DFT results

| Compound | Symmetry | System | expt. | Method | Formation energy [eV atom⁻¹] |
|---|---|---|---|---|---|
| orthorhombic GeS | - | - | formation enthalpy -69 kJ/mol (orthorhombic) | rev-vdW-DF2 | -0.34 |
| rhombohedral graphite (C) | R-3m | - | C (diamond, Fd-3m): formation enthalpy 1.9 kJ/mol, or 0.0197 eV/atom | r²SCAN+rVV10 | 0.00 |
| Gd₄SnPTe₂ | Imma | C2/m order with 46% unlike pairs | - | PET-OMat-S (machine-learned potential) | -1.33 |
| Re3Co | P63/mmc | - | - | r2SCAN | -0.01 |
| Hf₁₂Zr₃CrC₁₆ | Im-3m | - | - | r2SCAN | -0.96 |
| InN | F-43m | - | InN (P63mc): formation enthalpy -4.8 kcal/mol, or -0.104 eV/atom (298 K) | r2SCAN | -0.09 |
| AgScSnS₃ | Pnma | - | - | r2SCAN | -1.05 |
| stannite Cu₂CdGeSe₄ | - | - | - | HSE06 | -0.47 |